Computed values

KCdBr2F (#11) by r²SCAN+rVV10 => electrons per atom (filled shells, K 3p) 6.0, band centre from the valence band top (filled shells, K 3p) -11.04 eV, electrons per atom (filled shells, Cd 4d) 10, band centre from the valence band top (filled shells, Cd 4d) -6.64 eV, electrons per atom (filled shells, Br 4p) 5.6, band centre from the valence band top (filled shells, Br 4p) -1.18 eV
Y2RuGaC (P4/mmm) by DFT (r2SCAN) => electrons per atom (filled shells, Y 4d) 2.0, band centre from the Fermi level (filled shells, Y 4d) -2.68 eV, electrons per atom (filled shells, Ru 4d) 7.0, band centre from the Fermi level (filled shells, Ru 4d) -2.61 eV, electrons per atom (filled shells, Ga 4s) 1.2, band centre from the Fermi level (filled shells, Ga 4s) -6.52 eV
YScPtGa intermetallic (#38) by DFT (r2SCAN) => electrons per atom (filled shells, Ga 4s) 1.2, band centre from the Fermi level (filled shells, Ga 4s) -6.50 eV, electrons per atom (filled shells, Ga 4p) 2.5, band centre from the Fermi level (filled shells, Ga 4p) -2.15 eV
cesium sodium copper fluoride Cs3Na2CuF9 (#164) by DFT (r2SCAN) => electrons per atom (filled shells, Cs 5p) 5.9, band centre from the Fermi level (filled shells, Cs 5p) -4.29 eV, electrons per atom (filled shells, Cu 3d) 8.6, band centre from the Fermi level (filled shells, Cu 3d) -3.20 eV, electrons per atom (filled shells, F 2p) 5.7, band centre from the Fermi level (filled shells, F 2p) -1.27 eV
Y4IrAg3 intermetallic (#166) by DFT (r2SCAN) => electrons per atom (filled shells, Y 4d) 2.1, band centre from the Fermi level (filled shells, Y 4d) -2.13 eV, electrons per atom (filled shells, Ir 5d) 8.1, band centre from the Fermi level (filled shells, Ir 5d) -2.53 eV, electrons per atom (filled shells, Ag 4d) 9.7, band centre from the Fermi level (filled shells, Ag 4d) -5.28 eV
calcium magnesium silver antimonide CaMgAg2Sb2 (#6) by DFT (r2SCAN) => electrons per atom (filled shells, Ag 4d) 9.8, band centre from the Fermi level (filled shells, Ag 4d) -5.83 eV, electrons per atom (filled shells, Sb 5s) 1.8, band centre from the Fermi level (filled shells, Sb 5s) -9.81 eV, electrons per atom (filled shells, Sb 5p) 4.5, band centre from the Fermi level (filled shells, Sb 5p) -2.93 eV
orthorhombic iridium monosilicide by DFT (r2SCAN) => electrons per atom (filled shells, Ir 5d) 8.1, band centre from the Fermi level (filled shells, Ir 5d) -3.51 eV, electrons per atom (filled shells, Si 3p) 2.7, band centre from the Fermi level (filled shells, Si 3p) -4.77 eV
radium yttrium niobium oxide Ra2YNbO6 (#225) by DFT (r2SCAN) => electrons per atom (filled shells, Y 4d) 1.3, band centre from the valence band top (filled shells, Y 4d) -2.28 eV, electrons per atom (filled shells, Nb 4d) 2.6, band centre from the valence band top (filled shells, Nb 4d) -3.06 eV, electrons per atom (filled shells, O 2p) 5.1, band centre from the valence band top (filled shells, O 2p) -1.56 eV